Simulation summary

At the at 1064 nm, r2SCAN carried to HSE06's gap by Miller's rule level, Li2B3N3Br2 (P321) (wavelength: 1064) shows a maximum phase-matched d_eff at 1064 nm of 3.89 pm/V, a squared phase-matched non-linear coefficient over refractive index cubed at 1064 nm of 2.836 pm²/V², a d_powder(1064 nm) of 3.02 pm/V and a d_max at 1064 nm for E(2ω) ∥ E(ω) of 4.38 pm/V.